Formula; Symmetry; Theory; Result
Tl2CdU2Se6; C2/m; r2SCAN+rVV10; cell volume V (Z = 2) 673.2 Å³
S3SeW2; No. 6; PBE+D3(BJ); "cell volume 107.9 Å³; number of formula units Z 1"